Computed values

r2SCAN predicts that He interstitial migration in ZnTe (zinc-blende, net charge 0) (remark: this method missed its lab check) has a migration energy for three-dimensional diffusion of 0.59 eV.